* sodalite-type Al$_{6}$Cd$_{4}$O$_{12}$S: r2SCAN meta-GGA magnetic moment 0.00 μB per atom
* Ti$_{2}$CCl$_{2}$–monolayer WSi$_{2}$N$_{4}$ interface: r2SCAN+rVV10 ideal work of separation (unrelaxed) 0.286 J/m², equilibrium interlayer distance d$_{eq}$ 3.291 angstrom, work function Φ of the contact 4.868 eV, change in E$_{vac}$ after adding the 2D layer -0.017 eV
* Ca2IrPt3Si4 in C222: vdW-DF-C09 density of states within about 0.4 eV of the Fermi energy 0.364 states/eV per atom
* Cl$_{4}$NaOTa in C2, No. 5: r2SCAN meta-GGA non-SOC r2SCAN band gap 3.20 eV
* OSr$_{2}$Te in P4/nmm, No. 129: r2SCAN+rVV10 and r2SCAN Fröhlich coupling constant α for electrons 1.71, electron polaron binding energy 56 meV, polaronic electron mass 0.51 m_0, Fröhlich coupling constant α for holes 3.21, polaron binding energy for holes 108 meV, mean polar LO phonon energy 32 meV
* MgN$_{2}$Sn in I$\bar{4}$2d, No. 122: r2SCAN + SOC number density of carriers of each sign without doping at 900 K 7.6e+15 cm⁻³
* diamond(001) with a MgPd overlayer: r2SCAN meta-GGA interface energy 4.58 J/m²
* Cu$_{2}$FS in R$\bar{3}$m, No. 166: r2SCAN meta-GGA number of 3d electrons per copper atom in filled states 9.6, band center ε_3d − E$_{F}$ of occupied Cu states -2.13 eV, number of 3p electrons per sulfur atom in filled states 4.9, band center ε_3p − E$_{F}$ of occupied S states -4.40 eV, number of 2p electrons per fluorine atom in filled states 5.8, band center ε_2p − E$_{F}$ of occupied F states -4.37 eV